Computed values

Crystal; Space group; Method; Remark; Result
KLaGeS4; #4; r2SCAN+rVV10; -; unit cell volume (Z = 2) 366.7 Å³
La2IrB2; Immm; GGA-PBEsol; -; volume of the unit cell (10 atoms) 231.9 Å³
V-Nb-Rh compound VNb2Rh3; #123; r2SCAN+rVV10; -; unit cell volume (Z = 1) 88.51 Å³
Ru-Os-Ir compound RuOs2Ir; #38; r²SCAN; -; "unit cell volume (24 atoms) 334.8 Å³; volume per atom 13.95 Å³"
Ti-Zn-Al-Ga compound Ti10Zn8AlGa; #139; SG4; -; "unit cell volume 600.6 Å³; number of formula units Z 2"
Sr2ZrSnO6 (strontium zirconium tin oxide); #38; rigid-ion Morse (force field); doubtful; "unit cell volume 279.1 Å³; number of atoms in the cell 20; volume per atom 13.95 Å³"
TiVCSi; Pmm2; PET-MAD-S 1.6 (machine-learned potential); -; "cell volume V 101.3 Å³; number of atoms in the cell 8; volume per atom 12.66 Å³"
nickel metaborate; #15; GGA-PBE; -; "cell volume 220.1 Å³; number of atoms in the cell 28; volume per atom 7.860 Å³"
Ru2NiSi6 (ruthenium nickel silicide); #71; SevenNet-l3i5 (machine-learned potential); doubtful: it relaxed to a cell whose proportions differ from the given one's by over 8%; "unit cell volume 256.9 Å³; number of formula units Z 2; volume per atom 14.27 Å³"
AgCu2; P63/mmc; r²SCAN; -; conventional cell volume (6 atoms) 81.53 Å³
Ta-Co compound Ta2Co7; #12; GGA-PBEsol; doubtful: it relaxed to a cell whose proportions differ from the given one's by over 8%; unit cell volume (18 atoms) 209.8 Å³
Ga8N7As; #216; GFN1-xTB (tight binding); -; volume of the conventional unit cell (Z = 4) 902.9 Å³
GaBP2; #156; GGA-PBEsol; -; cell volume V (4 atoms) 62.25 Å³
SiGeS4; #5; r²SCAN; -; "conventional cell volume 1113 Å³; number of formula units Z 8"
Ca-Mg-Ag-Al compound Ca2MgAg4Al3; #115; MACE-MPA-0 (machine-learned potential); -; "cell volume V 216.7 Å³; number of formula units Z 1"
SbGa3Se4Te2; #8; PET-MAD-S 1.6 (machine-learned potential); -; unit cell volume (20 atoms) 594.8 Å³
Co2PtPd; P4/nmm; GGA-PBEsol; -; volume of the unit cell (8 atoms) 102.0 Å³
silver thiophosphate; #31; r²SCAN; -; "volume of the conventional unit cell 340.9 Å³; number of formula units Z 2"
SrAlGa3; I-4m2; GGA-PBE; -; "volume of the unit cell 219.1 Å³; number of atoms in the cell 10"
Fe2Ge; P-3m1; r²SCAN; -; unit-cell volume (18 atoms) 235.3 Å³
CuCd2ScTe4 (copper cadmium scandium telluride); #5; HSE; -; "volume of the unit cell 527.6 Å³; number of formula units Z 2"
Au8Sn3Bi3; C2/m; r²SCAN; -; unit cell volume (Z = 2) 667.5 Å³
chalcopyrite cadmium germanium arsenide; -; GGA-PBEsol; -; "unit cell volume 401.0 Å³; number of atoms in the cell 16; volume per atom 25.06 Å³"
wurtzite CdO; P63mc; GGA-PBEsol; -; conventional cell volume (4 atoms) 64.34 Å³